Simulation summary

With r2SCAN, we obtain for NdVGe3 (P63/mmc) a largest sphere-integrated spin magnetic moment (4f moments omitted) of 1.53 μ_B, an average spin splitting in the highest 1 eV of occupied states of 0.042 eV, a splitting between spin-up and spin-down bands averaged over the bottom 1 eV of empty states of 0.056 eV, a maximum spin polarisation of the current of 0.0 % and a stabilization energy of the best altermagnetic state over the best competing magnetic state of 48 meV per magnetic atom. Calculations on Tm2CrS4 (Pca21) with r2SCAN yield a largest sphere-integrated spin magnetic moment (4f moments omitted) of 3.42 μ_B, an average spin splitting in the highest 1 eV of occupied states of 0.003 eV, a splitting between spin-up and spin-down bands averaged over the bottom 1 eV of empty states of 0.007 eV and a stabilization energy of the best altermagnetic state over the best competing magnetic state of 0.8 meV per magnetic atom.